HSE06 run on SrNa₄SeI₄ (I-4, No. 82) finished: calculated E_gap = 4.14 eV
HSE06+D3 run on Li₂C₂O₄ (P2₁/c, No. 14) finished: calculated E_gap = 5.15 eV